Simulation summary

compound & space group & method & result \\
\hline
NbMoPd & No. 129 & HSE06 & volume of the conventional unit cell 96.07 Å³; number of formula units Z 2; volume per atom 16.01 Å³ \\
zinc-blende gallium mononitride & No. 216 & PBE & volume of the unit cell 95.26 Å³; number of atoms in the cell 8 \\